- CdHg2SSe2 [Imm2]: MACE-MPA-0 (machine-learned potential) volume of the conventional unit cell (12 atoms) 353.2 Å³, volume per atom 29.43 Å³
- Zr2Nb4Mo2Si3Ge [C2]: r2SCAN unit cell volume 400.2 Å³, number of atoms in the cell 24
- RbLuZnTe3 [Cmcm]: r2SCAN+rVV10 cell volume V (24 atoms) 790.1 Å³, volume per atom 32.92 Å³
- Hf6Rh5Pd [Immm]: r2SCAN volume of the unit cell 417.8 Å³, number of formula units Z 2, volume per atom 17.41 Å³